crystal & symmetry & theory & result \\
\hline
GeGaBiSe & P3m1 & HSE06+D3 & unit cell volume 114.9 Å³; number of formula units Z 1 \\
BiBa3O5 & P21 & r²SCAN+rVV10 & unit cell volume 703.1 Å³; number of formula units Z 4 \\
Mo3Ta2 & Fmmm & DFT-PBEsol & unit cell volume 323.5 Å³; number of atoms in the cell 20; volume per atom 16.17 Å³ \\
AlBN2 & P-6m2 & PBE+D3(BJ) & unit cell volume (4 atoms) 48.64 Å³ \\
TiTe3 (titanium tritelluride) & P-1 & rVV10 & unit cell volume (Z = 2) 227.1 Å³; volume per atom 28.38 Å³ \\
CdMgCs2SbAs & I212121 & DFT (LDA) & unit cell volume 752.3 Å³; number of formula units Z 4; volume per atom 31.34 Å³ \\
famatinite-type In0.75Ga0.25As & - & r²SCAN+rVV10 & unit cell volume (16 atoms) 425.6 Å³; volume per atom 26.60 Å³ \\
Hf5LuSi4 & Amm2 & DFT (r2SCAN) & unit cell volume 369.2 Å³; number of atoms in the cell 20 \\